compound & space group & method & ⟨d⟩ from the H site to its 2 NNs [Å] \\
\hline
Sn2OH2 & C2/m, monoclinic & r2SCAN+rVV10 & 2.010 \\